DFT results

MoFeB (space group Cmcm)
functional: r2SCAN
net magnetic moment: 0.00 μB per formula unit

Cr6BC3 (space group Amm2)
functional: r2SCAN
total magnetic moment: 0.00 μB/formula unit

Mg3Sb2As4 (space group Cm)
functional: r2SCAN+rVV10
net magnetic moment: 0.00 μB per formula unit

BiNi2Te3 (space group P-3m1)
functional: r2SCAN+rVV10
total spin moment: 0.00 μB/formula unit